Simulation summary

crystal, case, functional, energy gain upon self-trapping [eV], height of the level above the top of the valence band [eV], structural distortion energy ΔE_dist [eV]
titanium(IV) oxide-B, hole self-trapping, DFT-r2SCAN, 0.63, 1.62, 0.99